DFT (r2SCAN) predicts that chalcopyrite ZnSnP2 [I-42d] has a unit cell volume of 361.6 Å³ and a number of formula units Z of 4.

r2SCAN+rVV10 predicts that Cd5ZnSe4Te2 [P3m1] has a unit cell volume of 352.3 Å³ and a number of formula units Z of 1.

r2SCAN+D3(BJ)-ATM predicts that rhombohedral Ca3W2O9 [R-3m] has a unit cell volume (hexagonal axes, Z = 3) of 498.7 Å³.

PET-OMat-S (machine-learned potential) predicts that ZrIrCoAl [F-43m] has a unit cell volume of 243.8 Å³ and a number of atoms in the cell of 16.

DFT (r2SCAN) predicts that DyMnO3 [P63cm] has a unit cell volume of 369.9 Å³ and a number of atoms in the cell of 30.

PET-OMat-S (machine-learned potential) predicts that orthorhombic TiNb2Si6 [C222] has a unit cell volume of 262.9 Å³ and a number of formula units Z of 2.

DFT (r2SCAN) gives monoclinic Sr2MnZnO2S2 [Cm] a unit cell volume of 311.7 Å³ and a number of atoms in the cell of 16.

r2SCAN+rVV10 predicts that Ra3AsI3 [Cc] has a unit cell volume of 1185 Å³ and a number of atoms in the cell of 28.